First-principles data

crystal, space group, theory, result
UBaSi2O8, Cmcm, r2SCAN meta-GGA, unit-cell volume 715.7 Å³; number of formula units Z 4; volume per atom 14.91 Å³
Si6CSn4Ge, P1, PET-OMAD-S (machine-learned potential), unit cell volume (12 atoms) 265.7 Å³
AlK3F6, R-3, r2SCAN meta-GGA, "conventional cell volume (hexagonal axes, 30 atoms) 463.5 Å³"
MgZnLa2Ge2, Immm, r2SCAN meta-GGA, cell volume 290.7 Å³; number of atoms in the cell 12; volume per atom 24.23 Å³
Ga4PN3, P-43m, PET-MAD-S 1.6 (machine-learned potential), volume of the unit cell (8 atoms) 107.0 Å³; volume per atom 13.38 Å³
Mn2ZnGa, I4/mmm, r2SCAN meta-GGA, unit cell volume 112.3 Å³; number of atoms in the cell 8
Sr2FeWO6, Fm-3m, r2SCAN meta-GGA, volume of the conventional unit cell 496.1 Å³; number of atoms in the cell 40
AgLa4LiO8, Cmmm, DFT-LDA, conventional cell volume 365.1 Å³; number of atoms in the cell 28
Sn3WHf2, R-3m, PET-OMAD-S (machine-learned potential), volume of the conventional unit cell (hexagonal axes) 371.9 Å³; number of formula units Z 3
AlHf2, I4/mcm, DFT-LDA, unit cell volume (Z = 4) 228.4 Å³; volume per atom 19.03 Å³
HfAl2SrO6, R32, MACE-MPA-0 (machine-learned potential), unit cell volume (hexagonal axes) 315.2 Å³; number of formula units Z 3
YTmRb2Se4, P2/m, r²SCAN+rVV10, cell volume (8 atoms) 237.3 Å³
Mo2SSe3, P3m1, PBE+D3(BJ), unit cell volume 114.5 Å³; number of formula units Z 1
rock-salt KH, -, DFT (PBEsol), volume of the unit cell 176.0 Å³; number of atoms in the cell 8; volume per atom 22.00 Å³
YSc2Ir3, P4/mmm, DFT (PBEsol), cell volume 103.4 Å³; number of formula units Z 1
Sr3LuB3O9, R-3, r2SCAN meta-GGA, unit cell volume (hexagonal axes) 1217 Å³; number of formula units Z 6
InSbTe3, R3m, PBE+D3(BJ), unit cell volume (hexagonal axes) 461.9 Å³; number of formula units Z 3; volume per atom 30.79 Å³
Tl5SmTe4, P-1, r²SCAN+rVV10, cell volume V (Z = 3) 1001 Å³
rock-salt HfC, Fm-3m, r2SCAN meta-GGA, unit cell volume (8 atoms) 99.46 Å³
T2-Al2MgC2, -, r2SCAN meta-GGA, cell volume V (Z = 1) 57.00 Å³
B4N3P, Imm2, PBE+D4, volume of the conventional unit cell (Z = 2) 166.8 Å³
MoCrTa4Ti4, P-1, PET-MAD-S 1.6 (machine-learned potential), conventional cell volume 167.6 Å³; number of atoms in the cell 10
Sn3ZrS4Te4, C2, MACE-MPA-0 (machine-learned potential), volume of the conventional unit cell (24 atoms) 707.5 Å³
ZnN2, C2/m, r2SCAN meta-GGA, unit cell volume (6 atoms) 83.79 Å³; volume per atom 13.96 Å³
Cu4O3, I41/amd, HSE06 hybrid DFT, unit cell volume (Z = 4) 336.5 Å³
WTaHf2C4, Cmmm, DFT (PBEsol), volume of the unit cell (16 atoms) 180.3 Å³
Mo2Si, I4/mcm, HSE06 hybrid DFT, conventional cell volume (Z = 4) 170.8 Å³
ordered Sc0.5In0.25Ga0.125Al0.125N, Cm, DFT (PBEsol), unit-cell volume 351.3 Å³; number of atoms in the cell 32
V2Se, P4/nmm, r²SCAN+D3(BJ), unit-cell volume 92.74 Å³; number of atoms in the cell 6
CuPt6Mg, Fm-3m, DFT (PBEsol), volume of the unit cell (Z = 4) 466.6 Å³
GaCu3, Pm-3m, DFT-LDA, volume of the unit cell 46.30 Å³; number of formula units Z 1
LaAlPb, I41md, PET-OMat-S (machine-learned potential), unit cell volume (12 atoms) 341.3 Å³; volume per atom 28.44 Å³